## M'-YTaO₄ in No. 13, substitutional Zr on the Y site
r2SCAN with HSE06 band edges results
unpaired-electron count n_unp at a net charge of +1: 0.00
unpaired-electron count n_unp at a net charge of 0: 1
unpaired-electron count n_unp at a net charge of -1: 0.00

## Sr2VN3 in Cmcm
r2SCAN results
magnitude of the V quadrupole coupling constant: 6.65 MHz
highest V NQR frequency: 1.39 MHz